Simulation summary

1. CdH$_5$K$_3$ in I4/mcm: r2SCAN meta-GGA K$_0$ 17 GPa
2. ruthenium diboride in P6$_3$/mmc: r2SCAN meta-GGA calculated density 7.63 g/cc, E$_{hull}$ (compound itself excluded from the hull) 51 meV per atom, cohesion energy 6.49 eV per atom, DOS at the Fermi level 0.46 per eV per atom [observed: RuB2 (Pmmn): density = 7.567 g/cm³ (X-ray)]
3. cuprous fluoride in I4$_1$/amd: r²SCAN shifted to the HSE06 gap zero-frequency electronic refractive index 2.06, electronic dielectric constant 4.25, refractive index at 589 nm 2.22, Δn(λ → ∞) 0.011, birefringence value (Δn) at λ = 589 nm 0.011, photon energy hν at the 1 per micron onset of direct absorption 2.92 eV
4. At$_2$MnO in C2/m: r²SCAN+U+rVV10 per-atom electron population of the occupied Mn(3d) states 5.1, DOS-weighted average of E − E$_F$ over occupied Mn 3d states -4.22 eV, per-atom electron population of the occupied O(2p) states 5.0, DOS-weighted average of E − E$_F$ over occupied O 2p states -3.54 eV, per-atom electron population of the occupied At(6p) states 5.1, DOS-weighted average of E − E$_F$ over occupied At 6p states -2.40 eV
5. TiAl2 in Cmmm, at 300 K: r2SCAN meta-GGA phonon frequency below which 50% of the heat is carried 176 cm^-1, phonon frequency below which 90% of the heat is carried 275 cm^-1
6. Lu$_2$O$_2$Po in I4/mmm: r²SCAN shifted to the HSE06 gap + SOC refractive index for 589 nm light polarised normal to the c axis 3.31, refractive index along the c axis at 589 nm 2.67
7. ordered In$_{0.5}$Al$_{0.5}$Se in I4/mcm, T = 600 K: r²SCAN+rVV10 median speed of heat-carrying phonons along the highest-κ direction 2.3 km/s, median τ$_{ph}$ (heat carriers, highest-κ direction) 1.5 ps
8. AlSi$_2$Zr$_2$ in Immm, (100) slab, t$_{film}$ = 7.7 Å: r2SCAN meta-GGA surface formation energy 1.84 J/m2
9. CoMn$_2$NiSi$_2$ in Pmc2$_1$, 1/1 SL: DFT (PBEsol) average distance from Ni to its 4 nearest neighbors 2.252 Å
10. In2BiTe in Cmcm: r2SCAN meta-GGA density of states within about 0.2 eV of the Fermi energy 0.289 states/eV per atom
11. Se$_4$SrY$_3$ in Cmmm: r²SCAN+rVV10 T$_{lum}$ (film thickness 10 nm) 85 %, width of the hyperbolic region 0.00 eV, absorptive part ε$_2$ of the interband dielectric function averaged from 800 to 2500 nm 6.9
12. glassy La$_2$O$_3$, Rh$_{\mathrm{La}}$ center, mean value for the sites sampled: HSE06 hybrid DFT (remark: this method missed its lab check; a learned potential made the glass) vertical charge transition level above the VBM, charge +1 to 0 2.56 eV, vertical (Franck–Condon) +1 → 0 transition level below the CBM 2.21 eV, vertical charge transition level above the VBM, charge 0 to +1 0.51 eV, vertical (Franck–Condon) 0 → +1 transition level below the CBM 4.26 eV, vertical charge transition level above the VBM, charge 0 to -1 3.42 eV, vertical (Franck–Condon) 0 → -1 transition level below the CBM 1.39 eV
13. Al(111)/monolayer antimonene junction: r²SCAN+rVV10 with HSE06 band edges (remark: this method failed a lab check: a barrier's change between two contacts, against spectra) electron Schottky barrier 0.642 eV, hole Schottky barrier 0.827 eV
14. BrF$_2$HgK in P2$_1$/m: r²SCAN+rVV10 V$_{zz}$ at the K nucleus 1.97 ×10²¹ V/m², electric field gradient asymmetry η at the potassium nucleus 0.57, size of the K NMR quadrupolar coupling C$_Q$ 2.87 MHz, highest pure quadrupole resonance frequency of potassium 1.51 MHz, V$_{zz}$ at the Br nucleus 38.4 ×10²¹ V/m², electric field gradient asymmetry η at the bromine nucleus 0.00
15. Sc8Ag2Zn in C2/m: r2SCAN meta-GGA K$_0$ 70 GPa
16. B$_2$BaSe$_6$Si in P1: r2SCAN meta-GGA static relative permittivity 11.0
17. Y2Ni6Ga in C2/m: r2SCAN meta-GGA color coordinate L* 79, CIE 1976 a* coordinate 2, yellowness (b*) 3, C*$_{ab}$ 3
18. NiO$_6$RhY$_2$ in P2$_1$/c: r²SCAN+U V$_{zz}$ at the Y nucleus -7.25 ×10²¹ V/m², electric field gradient asymmetry η at the yttrium nucleus 0.43, V$_{zz}$ at the Ni nucleus 1.95 ×10²¹ V/m², electric field gradient asymmetry η at the nickel nucleus 0.38, size of the Ni NMR quadrupolar coupling C$_Q$ 7.64 MHz, highest pure quadrupole resonance frequency of nickel 3.91 MHz
19. CaSnO$_3$/Ba$_{0.5}$Pb$_{0.5}$TiO$_3$ heterostructure, (001) orientation, at the in-plane lattice constant of GdScO$_3$: a dielectric-dependent hybrid + SOC band offset VBM(CaSnO$_3$) − VBM(Ba$_{0.5}$Pb$_{0.5}$TiO$_3$) -1.711 eV, calculated bandgap of CaSnO$_3$ 4.954 eV, calculated bandgap of Ba$_{0.5}$Pb$_{0.5}$TiO$_3$ 2.549 eV
20. Cu$_3$Er$_2$RbS$_5$ in Cmcm, (001) slab, half a plane of RbCuS termination above S, from the bulk band edges: HSE06 hybrid DFT (remark: 4f levels left out) surface ionization potential 4.52 eV
21. Bi$_2$Mg$_4$O$_9$ in P$\bar{3}$c1, T = 300 K: r2SCAN meta-GGA size of cubic forces relative to harmonic forces in per cent for classical thermal motion 16, percent of heat-carrying phonon scattering due to four-phonon processes 3, tunnelling contribution as a percentage of thermal conductivity 5
22. K$_2$Se(110) covered by Cu(110), lattice match 3: r²SCAN+rVV10 (remark: this method failed a lab check: work of separation) ideal work of separation (W$_{sep}$) 0.846 J/m2
23. AgBaF$_6$Tl in P312: r2SCAN meta-GGA energy above the convex hull 78 meV per atom, cohesion energy 3.88 eV per atom, calculated density 5.41 g/cc, formation energy E$_f$ calculated with spin–orbit coupling (SOC) -2.500 eV per atom
24. ordered Ba$_{0.5}$Sr$_{0.5}$GaGe in P6$_3$/mmc: r2SCAN meta-GGA resistivity temperature coefficient α at room temperature 0.34 % per K, specific electrical resistance at 77 K 30 μΩ·cm, 300 K resistivity of a 8 nm line along the most conductive of the three axes 160 μΩ·cm, current-weighted electron mean free path at room temperature 2.0 nm, Drude scattering time τ at room temperature 3.6 fs, Wiedemann–Franz estimate of κ$_e$ at room temperature 5.4 W/m·K
25. RbZr3Ir3Pt2AlAs3 in R3m: r2SCAN meta-GGA calculated density 10.01 g/cc, E$_{hull}$ (compound itself excluded from the hull) 123 meV per atom, cohesion energy 5.71 eV per atom, DOS at the Fermi level 0.29 per eV per atom
26. Mg$_3$Nb$_2$O$_8$ in Cmce: r2SCAN meta-GGA stiffness coefficient c$_{44}$ 55.6 GPa, stiffness coefficient c$_{55}$ 81.9 GPa, stiffness coefficient c$_{66}$ 47.5 GPa
27. Bi2GeO5 in Cmc21: r2SCAN meta-GGA (remark: signs depend on the cell's orientation) nonlinear optical coefficient d$_{32}$ -3.69 pm/V, nonlinear optical coefficient d$_{31}$ -1.87 pm/V, nonlinear optical coefficient d$_{33}$ -0.53 pm/V
28. Na2TlSbCl6 in R3: r²SCAN shifted to the HSE06 gap + SOC zero-frequency electronic refractive index 1.93, electronic dielectric constant 3.74, refractive index at 589 nm 2.01, Δn(λ → ∞) 0.017, birefringence value (Δn) at λ = 589 nm 0.020, ν$_d$ 15
29. BGeNb$_3$ in Cmcm: r2SCAN meta-GGA size of the B NMR quadrupolar coupling C$_Q$ 0.249 MHz, highest pure quadrupole resonance frequency of boron 0.128 MHz
30. K$_2$Np$_2$S$_5$ in Cmce: r2SCAN meta-GGA Fermi-level DOS including spin-orbit effects 0.04 per eV per atom
31. Y2VO5 in C2/c: r²SCAN+U effective valence band density of states (300 K) 3.8e+20 cm^-3, splitting between the top valence band and the next same-spin band 0.00 eV, magnitude of the VBM offset between spin channels 2.52 eV
32. ordered In$_{0.5}$Ga$_{0.5}$As$_{0.5}$P$_{0.5}$ in R3m, (01$\bar{1}$8) slab, GaAs termination above InP, from the bulk band edges: HSE06 hybrid DFT surface EA 4.40 eV